DFT results

Within SOGGA11, Ni3Co7 (space group C2/m) (remark: another spin order may be lower) is found to have a magnetic moment of 13.04 μB per formula unit.

Y2HfCu4Ge4 (space group Imm2) was studied in r2SCAN, where its total magnetic moment per formula unit equals 0.00 μB.

Within r²SCAN+U, SnMoF₅ (space group C2/c) is found to have a total spin moment per formula unit of 0.00 μB.

CeBr3 (space group Cmcm) was studied in HSE06+D3(BJ) (remark: other calculations of this phase find no net moment), where its total magnetic moment per formula unit equals 1.0 μB.

GdVO₄ (space group I4₁/amd) was studied in HSE06+D3 (remark: in its own antiferromagnetic order), where its magnetic moment equals 0.00 μB/formula unit.

Within r2SCAN, Rb₄NiO₃ (space group Cc) is found to have a magnetic moment of 2.0 μB per formula unit.

Mn₂Pd₃Ag₄Au₂ (space group C2/m) was studied in PBEsol (remark: another spin order may be lower), where its total magnetic moment per formula unit equals 8.55 μB.

Ni2ZrTe3 (space group P21/m) was studied in r²SCAN+rVV10 (remark: the magnetic order is undecided), where its total spin moment equals 0.77 μB per formula unit.

Within PBEsol, ScZrIrCo (space group F-43m) is found to have a magnetic moment per formula unit of 0.89 μB.

Within r2SCAN, Na3FeSc2Ir2O9 (space group P-6m2) is found to have a total magnetic moment per formula unit of 0.00 μB.

ZrCuAl (space group Imma) was studied in r2SCAN, where its magnetic moment equals 1.06 μB per formula unit.

Within vdW-DF, CaCoSb₂ (space group P4/nmm) (remark: another spin order may be lower) is found to have a total magnetic moment per formula unit of 0.61 μB.

Fe5Co3 (space group Im-3m) was studied in PBEsol, where its net magnetic moment equals 18.24 μB per formula unit.

Within PBEsol, CsAgCl₂ (space group P4/mbm) is found to have a total magnetic moment per formula unit of 0.00 μB.

Within r2SCAN, Zn(N3)2 (space group I-42d) is found to have a magnetic moment of 0.00 μB/formula unit.

Within PBE, Fe₃Ir₄In (space group Pmmm) (remark: another spin order may be lower) is found to have a total magnetic moment of 12.30 μB/formula unit.

Within r2SCAN, Hf2SnO6 (space group P42/mnm) is found to have a magnetic moment of 0.00 μB per formula unit.

Within HSE06, Cu₂₃O₁₂ (space group P-3m1) is found to have a total magnetic moment of 1.00 μB per formula unit.

Ge₅Se₄S (space group C2/m) was studied in r2SCAN, where its total magnetization equals 0.00 μB per formula unit.

Within HSEsol, Ir2MnTe6 (space group C2/m) is found to have a magnetic moment per formula unit of 3.51 μB.

Within SCAN, CeTe (space group Fm-3m) (remark: doubtful: the cell isn't fully relaxed) is found to have a net magnetic moment of 1.41 μB per formula unit.

Within r²SCAN+U, CsCr2OsO6 (space group P6322) (remark: the magnetic order is undecided) is found to have a net magnetic moment of 0.00 μB/formula unit.

Rb₂KMnF₆ (space group I4/m) was studied in r²SCAN+U, where its magnetic moment equals 4.0 μB per formula unit.

FeCo₂Ga (space group P4/mmm) was studied in PBEsol (remark: other calculations of this phase find no net moment), where its total magnetic moment per formula unit equals 4.88 μB.

Within vdW-DF-C09, Pt₂RhCo₄Ni (space group P4/mmm) (remark: another spin order may be lower) is found to have a magnetic moment of 9.05 μB/formula unit.

Ca₂PtTiO₆ (space group P2₁/c) was studied in r²SCAN+rVV10, where its magnetic moment equals 0.00 μB/formula unit.

PbRuSe4 (space group Cmmm) was studied in LDA, where its magnetic moment equals 0.00 μB per formula unit.

RbHg₂FeF₈ (space group P-1) was studied in r²SCAN+U, where its magnetic moment equals 0.00 μB per formula unit.

Within PBE, CsAu₃ (space group P-62m) is found to have a magnetic moment per formula unit of 0.00 μB.

Within r²SCAN+rVV10, Mo₉O₂₆Cl₂ (space group Cm) is found to have a magnetic moment of 0.00 μB/formula unit.

Within r²SCAN+rVV10, Pb₅Ti₄O₁₃ (space group C2) is found to have a net moment per formula unit of 0.00 μB.

Cs₂RbMnF₆ (space group I4/mmm) was studied in r2SCAN, where its net moment per formula unit equals 4.0 μB.